compound & space group & theory & remark & result \\
\hline
SnPd9Zr2 & P4/mmm & r2SCAN & - & L* (CIELAB colour) 83; a* coordinate in CIELAB color space -3; CIELAB b* -2; C* 4 \\
Zn7Tc6Ca2 & P31m & r2SCAN & - & formation energy per atom -0.08 eV atom⁻¹ \\
NbMg2LaN4 & Pmn21 & r2SCAN & - & averaged LO-phonon energy ELO 68 meV \\
pyrite-type PtSb2 & Pa-3 & r2SCAN with spin–orbit coupling & The undoped crystal's own electrons and holes change the coefficient by 10 μV/K or more up to 10¹⁹ per cm³ at 300 K, up to 10²⁰ at 600 K and up to 10²⁰ at 900 K, and the second set's often at heavier doping and lower temperature too. Those values hang on the gap, and on giving electrons and holes the same relaxation time. HSE06 gives these bands a gap of 0.11 eV & intrinsic electrical conductivity divided by the relaxation time at room temperature 2.2 ×10¹⁸ per Ω m s; intrinsic electrical conductivity divided by the relaxation time at 600 K 9.2 ×10¹⁸ per Ω m s; intrinsic electrical conductivity divided by the relaxation time at 900 K 20 ×10¹⁸ per Ω m s \\